Computed values

Compound  Space group  Method  Remark  Result
Li$_{2}$GaBS$_{4}$  No. 7  HSE06  -  volume of the unit cell 279.2 Å³; number of formula units Z 2
SrCaAl$_{2}$  No. 63  r2SCAN  -  volume of the unit cell 557.0 Å³; number of atoms in the cell 16; volume per atom 34.81 Å³
CaCuPd$_{3}$Zn$_{2}$  No. 42  PBEsol  -  volume of the unit cell 438.0 Å³; number of atoms in the cell 28; volume per atom 15.64 Å³
Sc$_{2}$ZnGeO$_{6}$  No. 146  SevenNet-0 (machine-learned potential)  -  volume of the unit cell (hexagonal axes, Z = 3) 335.6 Å³
MgInAl  No. 129  SevenNet-0 (machine-learned potential)  doubtful: it relaxed to a cell whose proportions differ from the given one's by over 8%  volume of the unit cell (Z = 2) 131.2 Å³
Co$_{3}$Au  No. 221  SevenNet-0 (machine-learned potential)  -  volume of the unit cell (Z = 1) 51.09 Å³
TaSbSe$_{5}$  No. 63  PBEsol  -  volume of the unit cell 1276 Å³; number of atoms in the cell 28
NaLiRuF$_{6}$  No. 15  r2SCAN  -  volume of the unit cell (Z = 4) 451.1 Å³
Ba$_{3}$RhIn  No. 12  r2SCAN  -  volume of the unit cell 787.8 Å³; number of atoms in the cell 20
CoFeF$_{5}$  No. 2  r2SCAN+U  -  volume of the unit cell (14 atoms) 177.2 Å³
GeHfO$_{4}$  No. 65  LDA+U  -  volume of the unit cell 129.7 Å³; number of atoms in the cell 12; volume per atom 10.81 Å³
YCu$_{6}$Al$_{6}$  No. 71  PBE  -  volume of the unit cell 382.1 Å³; number of formula units Z 2
BaMn$_{9}$As$_{5}$  No. 194  PBE  -  volume of the unit cell (Z = 2) 475.8 Å³; volume per atom 15.86 Å³
CaFeSi2O6  C2/c  optB86b-vdW  -  volume of the unit cell (40 atoms) 445.6 Å³; volume per atom 11.14 Å³
TiNb$_{2}$InB$_{4}$  No. 187  PBE  -  volume of the unit cell (8 atoms) 93.68 Å³; volume per atom 11.71 Å³
Mo$_{3}$B$_{2}$  No. 127  SevenNet-0 (machine-learned potential)  -  volume of the unit cell (Z = 2) 115.6 Å³
SrTaSO$_{7}$  No. 2  r2SCAN  -  volume of the unit cell 568.4 Å³; number of formula units Z 4
TaCoCu4  F-43m  LDA  -  volume of the unit cell 279.7 Å³; number of atoms in the cell 24
VTaGe$_{4}$  No. 12  HSE06  -  volume of the unit cell (Z = 2) 182.2 Å³
Li2NiO2F  C2/m  r2SCAN+U  -  volume of the unit cell (24 atoms) 198.0 Å³; volume per atom 8.250 Å³
KNiFeF$_{6}$  No. 131  r2SCAN+U  -  volume of the unit cell (Z = 2) 245.7 Å³
In$_{4}$P$_{3}$Bi  No. 121  LDA  -  volume of the unit cell 434.3 Å³; number of atoms in the cell 16
Eu$_{3}$Bi$_{2}$  No. 167  MACE-MPA-0 (machine-learned potential)  doubtful: it relaxed to a cell whose proportions differ from the given one's by over 8%  volume of the unit cell (hexagonal axes, Z = 6) 1330 Å³
SrCuC  No. 2  r2SCAN  -  volume of the unit cell 951.5 Å³; number of atoms in the cell 54; volume per atom 17.62 Å³
Yb$_{2}$Ni$_{12}$P$_{7}$  No. 174  revPBE+D3  -  volume of the unit cell 245.1 Å³; number of formula units Z 1
MoS3  Pbcn  HSE06  doubtful: it relaxed to a cell whose proportions differ from the given one's by over 8%  volume of the unit cell 853.4 Å³; number of formula units Z 8; volume per atom 26.67 Å³
AlB$_{7}$P$_{8}$  No. 42  MACE-MPA-0+D3(BJ) (machine-learned potential)  -  volume of the unit cell 1000 Å³; number of atoms in the cell 64
KNbH$_{3}$  No. 221  PBEsol  -  volume of the unit cell (Z = 1) 60.30 Å³
4H-SiC  -  r2SCAN  -  volume of the unit cell 82.65 Å³; number of formula units Z 4
AgLi$_{2}$AcBi$_{2}$  No. 164  PBEsol  -  volume of the unit cell (6 atoms) 147.3 Å³
Ti$_{2}$S$_{3}$Se  No. 156  rev-vdW-DF2  -  volume of the unit cell 119.7 Å³; number of atoms in the cell 6; volume per atom 19.95 Å³
CsKAs  No. 127  r2SCAN+rVV10  -  volume of the unit cell (Z = 4) 516.2 Å³